Calculated properties

VHfSi<sub>2</sub>O<sub>7</sub> (space group C2, #5) (temp. 300 K) was studied in r2SCAN+U, where its κ<sub>lat</sub> equals 7.4 W m-1 K-1, its lattice thermal conductivity κ<sub>pure</sub> of isotopically pure material equals 7.4 W m-1 K-1, its κ<sub>ph</sub> with boundary scattering for 100 nm grains equals 4.3 W m-1 K-1, its thermal diffusivity of the lattice equals 3.1 mm²/s, its C<sub>V</sub>/V equals 2.39 MJ/(m³ K) and its mode-heat-capacity-weighted average anharmonic linewidth as a percentage of frequency equals 1.8. Li2ZnGeO4 (space group Pmn21) (at 300 K) was studied in r2SCAN, where its phonon thermal conductivity along the a axis equals 23 W m-1 K-1, its lattice thermal conductivity along the b axis equals 11 W m-1 K-1 and its κ<sub>L</sub>,c equals 18 W m-1 K-1. Within r2SCAN, Ag4SiO4 (space group P42/n) (at 300 K) is found to have a κ<sub>lat</sub> of 1.0 W m-1 K-1, a lattice thermal conductivity κ<sub>pure</sub> of isotopically pure material of 1.0 W m-1 K-1, a κ<sub>ph</sub> with boundary scattering for 100 nm grains of 0.95 W m-1 K-1, a thermal diffusivity of the lattice of 0.45 mm²/s and a C<sub>V</sub>/V of 2.25 MJ/(m³ K). IrScSr<sub>3</sub>O<sub>6</sub> (space group R-3c, #167) (temp. 300 K) was studied in r2SCAN, where its κ<sub>lat</sub> equals 6.3 W m-1 K-1, its lattice thermal conductivity κ<sub>pure</sub> of isotopically pure material equals 6.3 W m-1 K-1, its κ<sub>ph</sub> with boundary scattering for 100 nm grains equals 4.6 W m-1 K-1, its thermal diffusivity of the lattice equals 2.5 mm²/s, its C<sub>V</sub>/V equals 2.48 MJ/(m³ K) and its mode-heat-capacity-weighted average anharmonic linewidth as a percentage of frequency equals 1.5. Within r2SCAN+U, WNiCa<sub>2</sub>O<sub>6</sub> (space group P2<sub>1</sub>/c, #14) (temp. 300 K) is found to have a phonon thermal conductivity along the a axis of 5.0 W m-1 K-1, a lattice thermal conductivity along the b axis of 4.7 W m-1 K-1 and a κ<sub>L</sub>,c of 5.2 W m-1 K-1. Within r2SCAN, ZnS (space group P6<sub>3</sub>mc, #186) (temp. 600 K) is found to have a κ<sub>lat</sub> of 11 W m-1 K-1, a lattice thermal conductivity κ<sub>pure</sub> of isotopically pure material of 11 W m-1 K-1, a κ<sub>ph</sub> with boundary scattering for 100 nm grains of 5.7 W m-1 K-1, a thermal diffusivity of the lattice of 5.2 mm²/s, a C<sub>V</sub>/V of 2.06 MJ/(m³ K) and a mode-heat-capacity-weighted average anharmonic linewidth as a percentage of frequency of 4.0. Within r2SCAN, P<sub>2</sub>Te<sub>2</sub>O<sub>9</sub> (space group Cc, #9) (temp. 300 K) is found to have a κ<sub>lat</sub> of 2.5 W m-1 K-1, a lattice thermal conductivity κ<sub>pure</sub> of isotopically pure material of 2.5 W m-1 K-1, a κ<sub>ph</sub> with boundary scattering for 100 nm grains of 1.8 W m-1 K-1, a thermal diffusivity of the lattice of 1.2 mm²/s, a C<sub>V</sub>/V of 2.13 MJ/(m³ K) and a mode-heat-capacity-weighted average anharmonic linewidth as a percentage of frequency of 2.4. Au<sub>2</sub>CaO<sub>4</sub> (space group I4<sub>1</sub>/a, #88) (temp. 300 K) was studied in r2SCAN, where its κ<sub>lat</sub> equals 11 W m-1 K-1, its lattice thermal conductivity κ<sub>pure</sub> of isotopically pure material equals 11 W m-1 K-1, its κ<sub>ph</sub> with boundary scattering for 100 nm grains equals 6.2 W m-1 K-1, its thermal diffusivity of the lattice equals 4.5 mm²/s, its C<sub>V</sub>/V equals 2.49 MJ/(m³ K) and its mode-heat-capacity-weighted average anharmonic linewidth as a percentage of frequency equals 1.1. Within r2SCAN, CuCd2(PO4)2 (space group P-1) (at 300 K) is found to have a phonon thermal conductivity along the a axis of 4.0 W m-1 K-1, a lattice thermal conductivity along the b axis of 4.0 W m-1 K-1 and a κ<sub>L</sub>,c of 3.8 W m-1 K-1. SrMn(SeO₄)₂ (space group R3̄) (for T = 300 K) was studied in r2SCAN+U, where its phonon thermal conductivity along the a axis equals 1.0 W m-1 K-1, its lattice thermal conductivity along the b axis equals 1.0 W m-1 K-1 and its κ<sub>L</sub>,c equals 1.0 W m-1 K-1. RuGdO<sub>4</sub> (space group C2/c, #15) (temp. 300 K) was studied in r2SCAN, where its phonon thermal conductivity along the a axis equals 8.2 W m-1 K-1, its lattice thermal conductivity along the b axis equals 6.4 W m-1 K-1 and its κ<sub>L</sub>,c equals 8.6 W m-1 K-1. Within r2SCAN, TiCs<sub>2</sub>Ge<sub>3</sub>O<sub>9</sub> (space group P6<sub>3</sub>/m, #176) (temp. 300 K) is found to have a phonon thermal conductivity along the a axis of 1.7 W m-1 K-1, a lattice thermal conductivity along the b axis of 1.7 W m-1 K-1 and a κ<sub>L</sub>,c of 2.6 W m-1 K-1. Within r2SCAN+rVV10, CaSrTe<sub>2</sub> (space group R-3m, #166) (temp. 300 K) is found to have a phonon thermal conductivity along the a axis of 6.6 W m-1 K-1, a lattice thermal conductivity along the b axis of 6.6 W m-1 K-1 and a κ<sub>L</sub>,c of 7.1 W m-1 K-1. Within r2SCAN, Na<sub>2</sub>Mg(SeO<sub>4</sub>)<sub>2</sub>·2H<sub>2</sub>O (space group P-1, #2) (temp. 300 K) is found to have a κ<sub>lat</sub> of 1.9 W m-1 K-1, a lattice thermal conductivity κ<sub>pure</sub> of isotopically pure material of 1.9 W m-1 K-1, a κ<sub>ph</sub> with boundary scattering for 100 nm grains of 1.7 W m-1 K-1, a thermal diffusivity of the lattice of 0.76 mm²/s and a C<sub>V</sub>/V of 2.47 MJ/(m³ K). Within r2SCAN, CrIn<sub>2</sub>TeO<sub>8</sub> (space group Cmmm, #65) (temp. 300 K) is found to have a κ<sub>lat</sub> of 19 W m-1 K-1, a lattice thermal conductivity κ<sub>pure</sub> of isotopically pure material of 19 W m-1 K-1, a κ<sub>ph</sub> with boundary scattering for 100 nm grains of 11 W m-1 K-1, a thermal diffusivity of the lattice of 7.1 mm²/s, a C<sub>V</sub>/V of 2.63 MJ/(m³ K) and a mode-heat-capacity-weighted average anharmonic linewidth as a percentage of frequency of 1.3. Within r2SCAN+rVV10, Ba5P2O2 (space group Ima2) (at 300 K) is found to have a κ<sub>lat</sub> of 0.77 W m-1 K-1, a lattice thermal conductivity κ<sub>pure</sub> of isotopically pure material of 0.77 W m-1 K-1, a κ<sub>ph</sub> with boundary scattering for 100 nm grains of 0.69 W m-1 K-1, a thermal diffusivity of the lattice of 0.60 mm²/s, a C<sub>V</sub>/V of 1.28 MJ/(m³ K) and a mode-heat-capacity-weighted average anharmonic linewidth as a percentage of frequency of 7.3. Cr<sub>3</sub>O<sub>4</sub> (space group I4<sub>1</sub>/amd, #141) (temp. 600 K) was studied in r2SCAN+U, where its phonon thermal conductivity along the a axis equals 8.2 W m-1 K-1, its lattice thermal conductivity along the b axis equals 8.2 W m-1 K-1 and its κ<sub>L</sub>,c equals 7.2 W m-1 K-1. Within r2SCAN, CsZnBP2O8 (space group P-1) (at 300 K) is found to have a κ<sub>lat</sub> of 1.1 W m-1 K-1, a lattice thermal conductivity κ<sub>pure</sub> of isotopically pure material of 1.1 W m-1 K-1 and a C<sub>V</sub>/V of 1.80 MJ/(m³ K). Within r2SCAN, Nd₃CuSiS₇ (space group P6₃) (for T = 600 K) is found to have a κ<sub>lat</sub> of 1.4 W m-1 K-1, a lattice thermal conductivity κ<sub>pure</sub> of isotopically pure material of 1.4 W m-1 K-1, a κ<sub>ph</sub> with boundary scattering for 100 nm grains of 1.1 W m-1 K-1, a thermal diffusivity of the lattice of 0.74 mm²/s, a C<sub>V</sub>/V of 1.86 MJ/(m³ K) and a mode-heat-capacity-weighted average anharmonic linewidth as a percentage of frequency of 3.4. PtGeO<sub>4</sub> (space group C2/m, #12) (temp. 600 K) was studied in r2SCAN+rVV10, where its κ<sub>lat</sub> equals 25 W m-1 K-1, its lattice thermal conductivity κ<sub>pure</sub> of isotopically pure material equals 25 W m-1 K-1, its κ<sub>ph</sub> with boundary scattering for 100 nm grains equals 15 W m-1 K-1, its thermal diffusivity of the lattice equals 7.3 mm²/s, its C<sub>V</sub>/V equals 3.35 MJ/(m³ K) and its mode-heat-capacity-weighted average anharmonic linewidth as a percentage of frequency equals 1.7. Within r2SCAN, RhBaF<sub>5</sub> (space group P2<sub>1</sub>2<sub>1</sub>2<sub>1</sub>, #19) (temp. 600 K) is found to have a κ<sub>lat</sub> of 0.87 W m-1 K-1, a lattice thermal conductivity κ<sub>pure</sub> of isotopically pure material of 0.87 W m-1 K-1, a κ<sub>ph</sub> with boundary scattering for 100 nm grains of 0.83 W m-1 K-1, a thermal diffusivity of the lattice of 0.31 mm²/s, a C<sub>V</sub>/V of 2.79 MJ/(m³ K) and a mode-heat-capacity-weighted average anharmonic linewidth as a percentage of frequency of 7.8. Nd3NbO7 (space group Pnma) (at 300 K) was studied in r2SCAN, where its phonon thermal conductivity along the a axis equals 3.0 W m-1 K-1, its lattice thermal conductivity along the b axis equals 2.5 W m-1 K-1 and its κ<sub>L</sub>,c equals 2.2 W m-1 K-1. Within r2SCAN+rVV10, In<sub>2</sub>BiTe<sub>4</sub> (space group P4/nnc, #126) (temp. 300 K) is found to have a phonon thermal conductivity along the a axis of 1.1 W m-1 K-1, a lattice thermal conductivity along the b axis of 1.1 W m-1 K-1 and a κ<sub>L</sub>,c of 2.0 W m-1 K-1. IrSc<sub>3</sub>O<sub>6</sub> (space group R-3, #148) (temp. 300 K) was studied in r2SCAN, where its κ<sub>lat</sub> equals 12 W m-1 K-1, its lattice thermal conductivity κ<sub>pure</sub> of isotopically pure material equals 12 W m-1 K-1, its κ<sub>ph</sub> with boundary scattering for 100 nm grains equals 6.7 W m-1 K-1, its thermal diffusivity of the lattice equals 4.3 mm²/s, its C<sub>V</sub>/V equals 2.68 MJ/(m³ K) and its mode-heat-capacity-weighted average anharmonic linewidth as a percentage of frequency equals 1.2.